Formula  Symmetry  Theory  Result
Dy₄RhIn  #216  r2SCAN  dNN(Dy–Rh) 2.80 Å; In–In nearest-neighbor distance 3.18 Å; dNN(Dy–In) 3.23 Å
CrMn₂Ru₃  #15  r2SCAN  dNN(Mn–Ru) 2.64 Å; Ru–Ru nearest-neighbor distance 2.64 Å; dNN(Cr–Ru) 2.65 Å
C₁₄H₁₅Br₂NO  #2  r2SCAN+rVV10  dNN(C–H) 1.08 Å; dNN(C–O) 1.23 Å; dNN(C–N) 1.36 Å; C–C nearest-neighbor distance 1.38 Å; dNN(C–Br) 1.90 Å
NbFeSn₂  #107  r2SCAN  dNN(Nb–Fe) 2.67 Å; dNN(Fe–Sn) 2.73 Å; Sn–Sn nearest-neighbor distance 2.91 Å